Simulation summary

the study of a defect (r2SCAN+rVV10, against HSE06's band edges) predicts that a substitutional Se impurity at the Br site in YBr₂F in P6₃/mmc has a classical barrier for nonradiative carrier capture of 0.99 eV and an acceptor-related emission peak energy of 1.99 eV.